Calculated properties

When orthorhombic LiInThTe$_{3}$ (space group Cmcm, No. 63) is calculated with r2SCAN+rVV10, the unit cell volume (24 atoms) is 785.5 Å³ and the volume per atom is 32.73 Å³.
We ran r2SCAN+rVV10 on Rb2MgSiSe4 (space group C2) and found that its unit cell volume (16 atoms) is 499.4 Å³.